InGaZnO4 (space group P2/m), Mg–W complex (Mg_Zn–W_In), alloy in an ordered configuration by HSE => total magnetic moment in charge state +2 1 μB, total magnetic moment in charge state +1 2 μB
Ge, C–C complex (C_Ge–C_Ge) by HSE (remark: another spin is within 0.1 eV) => total magnetic moment in charge state -2 0 μB
HfO2 (space group Pca21), Sc on Hf's site next to Sr on Hf's site by HSE (remark: the host may rearrange around Sc_Hf–Sr_Hf(+2); another spin is within 0.1 eV) => total magnetic moment in charge state +2 1 μB
alpha-CaF2, Y–vacancy complex (Y_Ca–V_F) by HSE => total magnetic moment in charge state +2 0 μB, total magnetic moment in charge state +1 1 μB, total magnetic moment in charge state 0 0 μB, total magnetic moment in charge state -1 1 μB